First-principles data

CoCu3C6N6 (space group P-31m)
functional: GGA-PBEsol
remark: doubtful: two programs disagree under PBEsol
unit cell volume: 250.7 Å³
number of formula units Z: 1

rhombohedral Bi₃Mg₃SrLi (space group R3m)
functional: HSEsol
unit cell volume (hexagonal axes, Z = 3): 697.0 Å³

tetragonal Rh₃Ti₂Y (space group P4/mmm)
functional: MACE-MPA-0 (machine-learned potential)
unit cell volume: 101.0 Å³
number of atoms in the cell: 6
volume per atom: 16.84 Å³

trigonal ScInO₃ (space group P3m1)
functional: MACE-MPA-0+D3(BJ) (machine-learned potential)
cell volume V (5 atoms): 59.61 Å³